Computed values

Compound & Symmetry & Theory & Result \\
\hline
NaGeAs & P3m1 & r²SCAN+D3(BJ) & volume of the conventional unit cell 68.95 Å³; number of atoms in the cell 3; volume per atom 22.98 Å³ \\
Fe4Pt3Pd2 & C2/m & DFT-PBEsol & volume of the unit cell (Z = 2) 244.2 Å³; volume per atom 13.57 Å³ \\
hexagonal YGaO₃ & P6₃cm & DFT (r2SCAN) & unit cell volume 368.7 Å³; number of formula units Z 6 \\
intermetallic SrHfPd₂Al & I4̄m2 & DFT-PBEsol & unit cell volume 212.1 Å³; number of atoms in the cell 10; volume per atom 21.21 Å³ \\
intermetallic ScPdAuGa & F4̄3m & revTPSS & unit-cell volume (Z = 4) 263.5 Å³ \\
HfScRh₂Cu₂Si₄ & C222 & HSEsol+SOC & cell volume V 287.7 Å³; number of atoms in the cell 20 \\
Ni5RhIn3PbSn2 & Pmm2 & DFT (r2SCAN) & volume of the unit cell (12 atoms) 212.6 Å³ \\
InSn₃Sb (indium tin antimonide) & Imma & r²SCAN+rVV10 & unit cell volume 544.0 Å³; number of atoms in the cell 20 \\
intermetallic Fe₂IrZn & P4/mmm & DFT-PBEsol & cell volume V (Z = 1) 50.23 Å³ \\
intermetallic Ba₂Mg₃Al & R3̄m & DFT (r2SCAN) & cell volume V (hexagonal axes) 568.9 Å³; number of atoms in the cell 18 \\
Rb₂TlAs₂Cl₉ & P3̄m1 & r²SCAN+rVV10 & cell volume 381.5 Å³; number of atoms in the cell 14 \\
AlIn₃Si₂S₂ & C2 & DFT-PBEsol & unit cell volume (16 atoms) 405.5 Å³ \\